Calculated properties

[r2SCAN+rVV10] Bi4LaCs5Te10 (No. 12): volume of the conventional unit cell = 3266 Å³, number of formula units Z = 4
[r2SCAN] Ag4SrSb2 (No. 166): unit cell volume (hexagonal axes) = 495.0 Å³, number of atoms in the cell = 21, volume per atom = 23.57 Å³
[PBEsol] SrCaSe3S (Aem2): unit-cell volume (24 atoms) = 583.1 Å³, volume per atom = 24.30 Å³
[r2SCAN+rVV10] HgLi2SiTe4 (No. 82): unit cell volume (16 atoms) = 487.4 Å³, volume per atom = 30.46 Å³
[PET-OMat-S (machine-learned potential)] Ni2AuPtSi2 (No. 156): cell volume V = 85.45 Å³, number of formula units Z = 1
[LDA] fcc Ir (No. 225): unit cell volume = 55.42 Å³, number of atoms in the cell = 4
[PET-OMat-S (machine-learned potential)] NiPdPt2Ge4 (No. 6): volume of the unit cell (Z = 1) = 128.7 Å³
[r2SCAN] AgCu2Pd5La2 (No. 127): unit cell volume (20 atoms) = 358.2 Å³